DFT results

Within r²SCAN, MgHf₂Zr (P4/mmm) is found to have a real dielectric function ε_1(633 nm) of -7.6 and an imaginary part of the dielectric function at 633 nm of 20. Sr₂CuAu₃Sb₄ (P4̄m2) was studied in r²SCAN+rVV10, where its real dielectric function ε_1(633 nm) equals 10 and its imaginary part of the dielectric function at 633 nm equals 17. Ruddlesden–Popper Sr₄Ru₃O₁₀ (Cmce) was studied in r²SCAN, where its real dielectric function ε_1(633 nm) equals 3.6 and its imaginary part of the dielectric function at 633 nm equals 2.7. Within r²SCAN, Rh₄Zn₂InGa (P4/mmm) is found to have a real dielectric function ε_1(633 nm) of 1.8 and an imaginary part of the dielectric function at 633 nm of 18. ZrGeSb (P4/nmm) was studied in r²SCAN, where its real dielectric function ε_1(633 nm) equals 15 and its imaginary part of the dielectric function at 633 nm equals 20. V₂CoRh (P4/mmm) was studied in r²SCAN, where its real dielectric function ε_1(633 nm) equals -3.4 and its imaginary part of the dielectric function at 633 nm equals 39. ScAg₆Al₆ (Immm) was studied in r²SCAN, where its real dielectric function ε_1(633 nm) equals -8.0 and its imaginary part of the dielectric function at 633 nm equals 29. SrNiSn4 (Cmcm) was studied in r²SCAN, where its real dielectric function ε_1(633 nm) equals -14 and its imaginary part of the dielectric function at 633 nm equals 20. Within r²SCAN, ScZrRh₆ (P6₃/mmc) is found to have a real dielectric function ε_1(633 nm) of -9.7 and an imaginary part of the dielectric function at 633 nm of 23. Sr₂CuAg₂ (C2/m) was studied in r²SCAN, where its real dielectric function ε_1(633 nm) equals -7.1 and its imaginary part of the dielectric function at 633 nm equals 9.7. Within r²SCAN, dysprosium diselenide (P4/nmm) is found to have a real dielectric function ε_1(633 nm) of 1.3 and an imaginary part of the dielectric function at 633 nm of 1.9. Ti2Rh3Sn (P-3m1) was studied in r²SCAN, where its real dielectric function ε_1(633 nm) equals 9.7 and its imaginary part of the dielectric function at 633 nm equals 17.